Compound, Space group, Theory, Closest Ti–Zn contact distance [Å], Closest Sc–Zn contact distance [Å]
ScTi2Zn2, C2/m, r2SCAN meta-GGA, 2.70, 2.80